Calculated properties

Formula	Symmetry	Theory	Density [g/cc]	ΔE vs. competing phases [meV/atom]	Cohesive energy [eV per atom]
orthorhombic CuK$_2$P	Cmcm, #63	r2SCAN	2.76	-28	2.68
orthorhombic TlTeF$_5$	Pnma, #62	r2SCAN+rVV10	6.08	-86	3.58